Simulation summary

formula	space group	functional	ρ_calc [g cm⁻³]	energy above the lowest-energy combination of other phases [meV atom⁻¹]	atomization energy per atom [eV atom⁻¹]	DOS at E_F [per eV per atom]
ZrNiGe	Pnma	r²SCAN	7.93	33	5.56	0.17